DFT results

1. Ba₂MoO₃F₄ in Cc, no. 9: r²SCAN molybdenum electric field gradient (V_zz) 5.49 ×10²¹ V/m², EFG asymmetry (Mo) 0.08, size of the Mo NMR quadrupolar coupling C_Q 2.92 MHz, highest Mo NQR frequency 0.874 MHz
2. Si(110) surface in P2₁/m, no. 11, H-passivated thin film, t = 9.7 Å: PBEsol theoretical minimum direct energy gap 1.363 eV [experimental value: bulk Si (Fd-3m): smallest direct gap = 3.5 eV (single crystal, approximate)]
3. GeO in P212121: r²SCAN 4s orbital population per Ge atom (occupied states) 1.5, VBM-referenced center of mass of the occupied Ge 4s partial DOS -6.00 eV, 4p orbital population per Ge atom (occupied states) 1.4, VBM-referenced center of mass of the occupied Ge 4p partial DOS -4.32 eV, 2p orbital population per O atom (occupied states) 4.9, VBM-referenced center of mass of the occupied O 2p partial DOS -5.20 eV
4. La₃Au₈Al₃ in P1̄, no. 2: PBEsol average DOS within approximately ±0.4 eV of the Fermi level 0.512 states/eV per atom
5. SrAg₃Al₂ in Cmcm, no. 63: r²SCAN (remark: metallic, and in good metals electrons carry most of the heat) bulk/shear modulus ratio 2.22, speed of sound (longitudinal) 4.11 km/s, transverse wave speed c_T 2.18 km/s, mean sound speed 2.44 km/s, Θ_D 261 K, theoretical minimum κ_L 0.61 W m-1 K-1
6. PdS2 on WTeS: r²SCAN+rVV10 with HSE06 band edges (remark: this method failed a lab check: barrier for holes) VBO (WTeS − PdS₂) 0.186 eV
7. tetragonal TeO₂ (101) with a cubic Ag (111) overlayer: r²SCAN+rVV10 with HSE06 band edges (remark: this method failed a lab check: a barrier's change between two metals on one substrate) n-type Schottky barrier 1.25 eV, p-type Schottky barrier 2.87 eV
8. CsK₄Cu₃F₁₂ in Im3̄, no. 204: r²SCAN EFG asymmetry (Cu) 0.07, size of the Cu NMR quadrupolar coupling C_Q 72.1 MHz, highest Cu NQR frequency 36.1 MHz, fluorine electric field gradient (V_zz) 13.1 ×10²¹ V/m², EFG asymmetry (F) 0.14